Simulation summary

According to r2SCAN, magnesium orthostannate (Mg2SnO4) (P4_122) has a C_v(50 K) of 9.8 J/(mol K), a C_v(100 K) of 37.8 J/(mol K), a C_v(200 K) of 96.6 J/(mol K), a C_v(298 K) of 128.8 J/(mol K), a C_v(600 K) of 161.0 J/(mol K) and a C_v(1000 K) of 169.4 J/(mol K).